Computed values

r2SCAN run on Mn₂Pd₆Sn (P1̄, No. 2) finished: computed energy gap = 0.0 eV
r2SCAN run on La4Zn3In5 (Pm) finished: computed energy gap = 0.0 eV
HSE06 run on Ag₂BiSe₄Tl (C2/m, No. 12) finished: computed energy gap = 0.0 eV
PBEsol run on barium nickel trioxide (P6₃mc, No. 186), ε_biax = +2.25% in the (0001) plane, all other strains zero finished: computed energy gap = 1.2 eV
HSE06 run on LiSe₃Ta (R3c, No. 161) finished: computed energy gap = 1.3 eV
HSE06 run on B₂C₂Ca (I4/mcm, No. 140) finished: computed energy gap = 1.0 eV
HSE06 run on KErW2O8 (C2/c) (remark: 4f levels left out) finished: computed energy gap = 5.1 eV
r2SCAN run on Fe₃MnSi₂ (P3̄m1, No. 164) finished: computed energy gap = 0.0 eV
CAM-B3LYP run on alpha-NbO2 (I41/a), at 6 GPa finished: computed energy gap = 4.4 eV [experimental value: NbO2 (I41/a) at ambient pressure: band gap 0.88 eV]
r²SCAN+D3(BJ) run on AsCl5 (C2/m), at 0.5 GPa finished: computed energy gap = 1.5 eV
HSE06 run on As₄Hf₂Ni₄Zr (Pm, No. 6) finished: computed energy gap = 0.0 eV
HSE06+D3 run on Zr2TiS4Se2 (P3m1) finished: computed energy gap = 0.8 eV
DD-RSH-CAM run on silver tetrathiotungstate (I4̄2m, No. 121), +3% axial strain in the [100] direction finished: computed energy gap = 2.5 eV
LDA run on AlAuSTe (I2₁2₁2₁, No. 24) finished: computed energy gap = 0.2 eV
LDA run on As₂BaO₈Ti (P3̄, No. 147), +1.5% equibiaxial strain in (0001) finished: computed energy gap = 2.8 eV
r2SCAN run on Nb4Co3Ir (I4/mmm), -4.5% uniaxial strain along [110] finished: computed energy gap = 0.0 eV
vdW-DF-cx run on Ti3Pt (Pm-3m) finished: computed energy gap = 0.0 eV [experimental value: Ti3Pt (A15, Pm-3n): band gap 0 eV (a metal, no gap)]
HSE06 run on Ag5Cl2F5 (P-1) finished: computed energy gap = 0.3 eV
HSE06 run on ordered Rb₀.₅K₀.₅HgBr₃ (R3, No. 146) finished: computed energy gap = 0.8 eV
HSE06 run on Hf3ZnO (Cmcm), (110) surface, 6.4 Å film finished: computed energy gap = 0.0 eV
HSE06 run on ordered Ga₀.₅Al₀.₅Sb (I4̄2d, No. 122) finished: computed energy gap = 1.4 eV
HSE06 run on Co₃F₄O₂ (P4₂/mnm, No. 136) finished: computed energy gap = 2.1 eV
HSE06 run on Ba2Mg(CO3)3 (P31c) finished: computed energy gap = 5.9 eV
HSE06 run on As₂MgPb₂ (Cmc2₁, No. 36) finished: computed energy gap = 0.3 eV